Calculated properties

With r2SCAN meta-GGA, we obtain for AgAlSe$_{2}$ in P4$_{2}$/m a relative energy vs. the P-4m2 polymorph of 31.95 meV per atom.